Simulation summary

Formula  Symmetry  Functional  Result  measured
Ba3Rh7Zn2  R-3m  r2SCAN meta-GGA  Ba 5d PDOS at EF (states/eV/Ba atom) 0.17; Rh 4d PDOS at EF (states/eV/Rh atom) 1.18; Zn 3d PDOS at EF (states/eV/Zn atom) 0.024  -
BaMg3La2  P4/mmm  DFT (PBEsol)  lowest zone-center optical phonon frequency (negative if imaginary) 60.13 cm^-1  -
Ca4In3  R-3  r2SCAN meta-GGA  electric field gradient Vzz at In -10.8 ×10²¹ V/m²; quadrupole asymmetry parameter for indium 0.36; absolute value of the nuclear quadrupole coupling constant of indium 201 MHz; highest-frequency In NQR line 33.1 MHz  -
Tl2AgU2S6  C2/m  r2SCAN+rVV10  uranium site moment 1.56 μB  -
Tl2EuCl8  P2/c  r2SCAN+rVV10  resistivity × MFP, worst axis 281 ×10⁻¹⁶ Ω m²  -
ZrTiFe4  F-43m  r2SCAN meta-GGA  Zr 4d orbital occupancy per atom 3.2; zirconium 4d band centre (filled states only, Fermi level at zero) -2.48 eV; Ti 3d orbital occupancy per atom 2.8; titanium 3d band centre (filled states only, Fermi level at zero) -1.98 eV; Fe 3d orbital occupancy per atom 6.8; iron 3d band centre (filled states only, Fermi level at zero) -2.65 eV  -
Hf5N2  C2/c  r2SCAN meta-GGA  B0 174 GPa  -
YScNiRu  P4mm  r2SCAN meta-GGA  interband ε2 at 0.5 eV 107; interband ε2 at 0.75 eV 72; interband ε2 at 1 eV 42; interband ε2 at 1.25 eV 24; interband ε2 at 1.5 eV 19; interband ε2 at 2 eV 13  -
ReIr  P-6m2  r2SCAN meta-GGA  unscreened free-carrier plasma energy ħω_p 7.67 eV; lowest principal unscreened plasma frequency 7.42 eV; lowest plasmon energy ħω_pl 14.31 eV; solar-weighted absorptance of an optically thick sample 37 %; VLT (10 nm film) 11 %; spectral width of the hyperbolic regime 0.00 eV  -
iridium(III) sulfide  R-3c  r2SCAN meta-GGA  rigidity modulus 97.6 GPa; Young's modulus (Y) 248 GPa; ν 0.27; density 9.74 g/cm³; bulk modulus of elasticity 179 GPa; universal elastic anisotropy index 0.59  Ir2S3 (Pbcn): density = 10.2 g/cm³
WMoSe4  Cmm2  HSE06+SOC  Seebeck coefficient α at 900 K without doping -79 μV/K  -
BeFe2Br8  P1  r2SCAN+U+rVV10  antiferromagnetic ordering temperature 17 K; MFA critical temperature Tc 27 K; Weiss temperature -51 K; width of the magnon spectrum 3.6 meV  -